compound, space group, theory, shear modulus [GPa], Young's modulus [GPa], Poisson ratio, density [g/cm³], hydrostatic bulk modulus [GPa], universal anisotropy index
C6H4Cl2CuN2S, "P21/m, no. 11", r²SCAN+rVV10, 8.8, 23.2, 0.31, 2.29, 18.7, 3.6